Calculated properties

crystal, space group, case, functional, remark, result
NaCaMn₂(HPO₄)₂(PO₄), "C2/c, monoclinic", at T = 300 K, r2SCAN+U, -, κL along a 2.5 W/(m K); phonon thermal conductivity along b 2.3 W/(m K); lattice part of the thermal conductivity along c 2.5 W/(m K)
PbGe₀.₇₅Ti₀.₂₅O₃/Y₀.₅La₀.₅GaO₃ heterojunction (substrate: SrTiO₃(001)), -, -, a dielectric-dependent hybrid + SOC, -, VBM of PbGe0.75Ti0.25O3 relative to Y0.5La0.5GaO3 1.249 eV; calculated bandgap of PbGe0.75Ti0.25O3 2.620 eV; calculated bandgap of Y0.5La0.5GaO3 5.928 eV
RhAuCd₂In₂, "P4mm, tetragonal", "m/n superlattice, m = 1, n = 1", PET-MAD-S 1.6 (machine-learned potential), -, shear modulus (VRH average) 11.18 GPa; aggregate Young's modulus Y (VRH) 31.97 GPa; highest phonon frequency at q = 0 for the cell used in the calculation 185.7 1/cm; polycrystalline Poisson's ratio ν (Hill average) 0.429; polycrystalline longitudinal sound velocity 3.121 km/s; isotropic aggregate VS 1.097 km/s
Ni₃Sn₄(001)/CdZnTe₂(001) [zincblende (100)], -, -, r2SCAN+rVV10, this method failed a lab check: work of separation, work of separation (WoS) 0.824 J m-2
Sr₂MgPd₃Al₄, "P4̄m2, tetragonal", -, DFT (r2SCAN), -, ε2 at 0.5 eV excluding the intraband (Drude) term 76; ε2 at 0.75 eV excluding the intraband (Drude) term 42; ε2 at 1 eV excluding the intraband (Drude) term 36; ε2 at 1.25 eV excluding the intraband (Drude) term 22; ε2 at 1.5 eV excluding the intraband (Drude) term 16; ε2 at 2 eV excluding the intraband (Drude) term 7.6
LaOI, "P4/nmm, tetragonal", -, r2SCAN+rVV10, -, hull distance 0.0 meV per atom; E_coh 5.95 eV atom⁻¹; mass per unit volume 5.94 g/cc; formation enthalpy with spin-orbit coupling -3.095 eV atom⁻¹
SnB2O3F2, P31m, at 600 K, r2SCAN+rVV10, -, wavenumber below which vibrational modes carry 50% of the heat current 73 1/cm; wavenumber below which vibrational modes carry 90% of the heat current 654 1/cm
Ti2GaGe, P21/m, -, DFT (r2SCAN), -, Drude plasma frequency 3.36 eV; rms electron group velocity at EF 3.77 ×10⁵ m/s; figure of merit ρ0λ 16.9 ×10⁻¹⁶ Ω m²; minimum plasma frequency 2.64 eV; ħω_p (max) 4.31 eV; figure of merit ρλ along the optimal transport axis 10.2 ×10⁻¹⁶ Ω m²
RaRhP, "P2₁3, cubic", (210) surface plane, DFT (r2SCAN), -, surface energy 0.78 J m-2
C₃₄H₂₆F₂N₁₀O₄Pd, "P1̄, triclinic", -, r2SCAN+rVV10, -, me* (DOS) 7.2 m_e; NC (300 K) 4.8e+20 per cm³; CB1–CB2 separation 0.12 eV; hole mass 3.6 m_e; DOS effective mass m*_DOS (holes) 4.4 m_e; effective density of states in the valence band at 300 K 2.3e+20 per cm³
Cu₃P₄S₃Br₃, "Pnma, orthorhombic", "O on the Br site, 8d site (0.2, 0.05, 0.84), in equilibrium with the host's decomposition products", r2SCAN with HSE06 band edges, -, formation energy (EF = Eg/2) 2.90 eV
Y₃PdZn₃Si₂, "P6̄2m, hexagonal", -, DFT (r2SCAN), -, root-mean-square Fermi velocity 0.35 ×10⁶ m/s; Allen–Dynes logarithmically averaged phonon energy 15 meV; coupling-weighted RMS phonon energy 19 meV; electron-phonon coupling constant λ times mean square phonon energy 160 meV²; phonon energy at which the cumulative electron-phonon coupling λ(ω) reaches half its total 15 meV; maximum phonon energy 40 meV
HfZrPt, "Pnma, orthorhombic", -, DFT (r2SCAN), "metallic, and in good metals electrons carry most of the heat", Pugh ratio (K/G) 3.33; longitudinal wave speed cL 3.99 km/s; transverse elastic wave velocity vt 1.85 km/s; vm 2.08 km/s; characteristic Debye temperature Θ 226 K; lower limit of lattice thermal conductivity 0.57 W/(m K)
C₈H₁₂CoN₂O₄S, "Pmc2₁, orthorhombic", -, hybrid DFT (HSE06), -, calculated minimum direct band gap 4.70 eV
GaAs, -, complex formed by an As vacancy and O on the As site, hybrid DFT (HSE06), the host may rearrange around O_As–v_As(+2); O_As–v_As can rearrange into a lower defect, metastable (+2/+1) level relative to the valence band maximum 0.48 eV; metastable (+2/+1) level's depth below the conduction band minimum 0.87 eV
orthorhombic perovskite LaTmO₃, -, "O vacancy, Wyckoff 4c, x = 0.45, y = 0.25, z = 0.62, in the chemical potential limit that most favors the defect", r2SCAN with HSE06 band edges, further charges may be stable, formation energy at the VBM for charge state +2 -6.62 eV; formation energy at the VBM for charge state +1 -3.38 eV; formation energy at the VBM for charge state 0 0.92 eV; formation energy at the VBM for charge state -1 6.46 eV; formation energy at the VBM for charge state -2 12.03 eV